ZrRh4Zn2Sn (No. 123) by r2SCAN -> absorptive part of the interband relative permittivity at 0.5 eV 40, absorptive part of the interband relative permittivity at 0.75 eV 33, absorptive part of the interband relative permittivity at 1 eV 25, absorptive part of the interband relative permittivity at 1.25 eV 27, absorptive part of the interband relative permittivity at 1.5 eV 22, absorptive part of the interband relative permittivity at 2 eV 25